DFT results

crystal & space group & theory & remark & result \\
\hline
Heusler MnPd$_{2}$In & - & SOGGA & - & volume of the conventional unit cell 248.3 Å³; number of atoms in the cell 16 \\
Na3CuI4 & R-3m & PBEsol+U & - & volume of the conventional unit cell (hexagonal axes, 24 atoms) 712.7 Å³; volume per atom 29.69 Å³ \\
monoclinic TlGaSe2 & C2/c & optB86b-vdW & it relaxed far from the starting structure & volume of the conventional unit cell (64 atoms) 1795 Å³ \\
Ni$_{3}$AgCu$_{4}$ & #25 & r2SCAN+rVV10 & - & volume of the conventional unit cell 93.06 Å³; number of atoms in the cell 8; volume per atom 11.63 Å³ \\
AuPd4In3 & P-6m2 & r2SCAN & - & volume of the conventional unit cell 149.5 Å³; number of formula units Z 1 \\
Pb$_{2}$ZrTiO$_{6}$ & #38 & PBEsol & - & volume of the conventional unit cell 269.4 Å³; number of atoms in the cell 20; volume per atom 13.47 Å³ \\
6H-perovskite Ba$_{3}$ZrIr$_{2}$O$_{9}$ & - & r2SCAN & - & volume of the conventional unit cell (30 atoms) 418.2 Å³; volume per atom 13.94 Å³ \\
TlMn$_{6}$VO$_{12}$ & #12 & PBE+U & - & volume of the conventional unit cell 432.4 Å³; number of atoms in the cell 40 \\
Sc$_{2}$RuIr & #123 & OFR2 & - & volume of the conventional unit cell 64.81 Å³; number of atoms in the cell 4 \\
wurtzite H$_{4}$NF & - & vdW-DF-cx & - & volume of the conventional unit cell 120.4 Å³; number of formula units Z 2 \\
trirutile LiTaWO$_{6}$ & - & r2SCAN & - & volume of the conventional unit cell (18 atoms) 205.6 Å³; volume per atom 11.42 Å³ \\
Pt$_{5}$RuGe$_{2}$Si & #6 & PBE & - & volume of the conventional unit cell 139.2 Å³; number of atoms in the cell 9 \\
Ca$_{3}$Pt$_{4}$ZnAl$_{6}$ & #71 & r2SCAN & - & volume of the conventional unit cell 534.0 Å³; number of atoms in the cell 28; volume per atom 19.07 Å³ \\
Sc$_{2}$MnCdC & #123 & GAM & - & volume of the conventional unit cell 86.85 Å³; number of formula units Z 1 \\
AuIn$_{3}$As$_{2}$Te$_{2}$ & #115 & r2SCAN & - & volume of the conventional unit cell 247.3 Å³; number of formula units Z 1 \\
Rh3Cd2Sn & P-3m1 & PBEsol & - & volume of the conventional unit cell (6 atoms) 95.88 Å³ \\